## In3GaAl3N7 in R3m, C substituting for N (site 3 of 7), 1 in 21
r2SCAN+D4 results
remark: doubtful: the moment doesn't fit the electron count, so bands are partly filled on this k-mesh
total spin moment per cell: 0.618 Bohr magnetons
maximum atom-resolved spin moment: 0.140 Bohr magnetons

## rhombohedral CaINSr in R3m, No. 160, scandium on the calcium site, substituted fraction x = 1/7
SOGGA11 results
remark: doubtful
total spin moment per cell: 0.461 Bohr magnetons
maximum atom-resolved spin moment: 0.021 Bohr magnetons